Task: estimate the DFT-r2SCAN result for Cr2ErTlO8 (space group P-3m1).
Answer: hole mass (in the ab plane) 3.3 m_e and hole mass (along c) 3.7 m_e

Q: What does DFT-r2SCAN give for CuBa2PO (space group P2_1/m)?
A: The hole mass (along b) is 0.19 m_e, the hole mass (normal to the ab plane) is 3.5 m_e and the hole mass (along a) is 7.3 m_e.